Computed values

compound; space group; case; experimental value; method; computed lowest direct band-gap energy E_dir [eV]
hexagonal lead telluride (PbTe); P63/mmc; +2.4% biaxial (11-20) strain at constant perpendicular cell length; unstrained PbTe (rocksalt, Fm-3m): smallest direct gap = 0.32 eV (300 K); TM; 0.414